DFT results

| Compound | Symmetry | Method | Remark | Result |
|---|---|---|---|---|
| Ga2TeSe | P3m1 | DFT-LDA | - | cell volume 211.4 Å³; number of atoms in the cell 8; volume per atom 26.43 Å³ |
| zirconium diselenide | Pbca | PET-OMat-S (machine-learned potential) | - | cell volume 559.4 Å³; number of formula units Z 8; volume per atom 23.31 Å³ |
| Ti3Mo2WGe2Si | Amm2 | r²SCAN | - | cell volume (18 atoms) 277.2 Å³; volume per atom 15.40 Å³ |
| intermetallic TiCu2Ni3 | Imm2 | EAM (force field) | - | cell volume 151.0 Å³; number of atoms in the cell 12 |
| HfSi7C8 | P3m1 | DFT-LDA | - | cell volume (16 atoms) 173.0 Å³ |
| NaClO3 | P213 | r²SCAN | - | cell volume (20 atoms) 279.6 Å³ |
| magnesium mercury zinc selenide Mg2HgZn3Se6 | P3m1 | GGA-PBEsol | - | cell volume (12 atoms) 295.5 Å³ |
| Fe6TeSe5 | R3 | GGA-PBE | - | cell volume (hexagonal axes) 640.5 Å³; number of atoms in the cell 36; volume per atom 17.79 Å³ |
| Cd3Zn2SeS3Te | Cm | SevenNet-l3i5 (machine-learned potential) | - | cell volume (20 atoms) 520.6 Å³ |
| copper zinc vanadium oxide CuZnV2O6 | P1 | r²SCAN+U | - | cell volume (Z = 1) 101.4 Å³ |
| SrCrF6 | Fm-3m | r²SCAN | - | cell volume (Z = 4) 606.0 Å³ |
| sulfur | P3121 | MACE-MPA-0+D3(BJ) (machine-learned potential) | doubtful: it relaxed to a cell whose proportions differ from the given one's by over 8% | cell volume 81.11 Å³; number of atoms in the cell 3; volume per atom 27.04 Å³ |
| YMgRh2Ge2 | P-3m1 | PET-OMat-S (machine-learned potential) | - | cell volume (6 atoms) 106.4 Å³ |
| Pb3SnPo4 | Pm-3m | r²SCAN | - | cell volume (8 atoms) 291.6 Å³; volume per atom 36.45 Å³ |
| rubidium potassium silver arsenide RbKAgAs | P21/m | GGA-PBEsol | - | cell volume (8 atoms) 243.4 Å³ |
| silver tantalate | R-3c | SevenNet-0 (machine-learned potential) | - | cell volume (hexagonal axes) 375.9 Å³; number of formula units Z 6 |
| intermetallic V5Al4 | I4/mmm | GGA-PBEsol | - | cell volume 252.1 Å³; number of atoms in the cell 18 |
| CsPb2Br5 | I4/mcm | DFT-LDA | - | cell volume (Z = 4) 994.3 Å³; volume per atom 31.07 Å³ |
| SnP2S6 | R3 | HSE06+D3 | - | cell volume (hexagonal axes, Z = 3) 580.2 Å³ |
| manganese cobalt germanide MnCoGe | P63/mmc | r²SCAN | doubtful | cell volume (6 atoms) 76.41 Å³ |
| dolomite CaMg(CO3)2 | R-3 | DFT-LDA | - | cell volume (hexagonal axes) 304.5 Å³; number of atoms in the cell 30 |
| aluminum gallium phosphide Al5GaP6 | P31m | PET-MAD-S 1.6 (machine-learned potential) | - | cell volume 246.5 Å³; number of formula units Z 1 |
| intermetallic Ta2WTi | P4/mmm | MS-B86bl | - | cell volume (Z = 1) 68.25 Å³ |
| β1-trinickel silicide | - | LAK | - | cell volume 43.25 Å³; number of atoms in the cell 4 |
| SrTlO6I | P312 | SOGGA11 | - | cell volume 150.3 Å³; number of formula units Z 1 |
| cadmium zinc tin oxide CdZnSn2O6 | R3 | r²SCAN | - | cell volume (hexagonal axes) 364.5 Å³; number of atoms in the cell 30; volume per atom 12.15 Å³ |
| intermetallic Ag2Cd | R-3m | MACE-MPA-0 (machine-learned potential) | - | cell volume (hexagonal axes) 172.2 Å³; number of formula units Z 3 |
| KMgScN2 | P-4m2 | r²SCAN | - | cell volume (5 atoms) 95.79 Å³ |
| Hf4C3Cl2 | P-3m1 | r²SCAN+rVV10 | - | cell volume (9 atoms) 138.0 Å³ |
| intermetallic Ti4PdAg | Cmmm | GGA-PBEsol | - | cell volume (Z = 2) 193.2 Å³; volume per atom 16.10 Å³ |
| Mg | Im-3m | GGA-PBEsol | - | cell volume (2 atoms) 44.74 Å³ |
| indium aluminum arsenide InAlAs2 | P3m1 | GGA-PBEsol | - | cell volume 101.5 Å³; number of atoms in the cell 4 |